Simulation summary

compound, space group, theory, result
Sc₃AsS, P2₁/m, r2SCAN, conventional cell volume (Z = 2) 203.8 Å³
Ga₄ZnAs₄S, R3m, r2SCAN, "unit cell volume (hexagonal axes, Z = 3) 665.9 Å³"
RbInS2, C2/c, optB88-vdW, unit-cell volume (Z = 16) 1918 Å³
PtSi, P2₁3, PBEsol, unit cell volume 117.6 Å³; number of atoms in the cell 8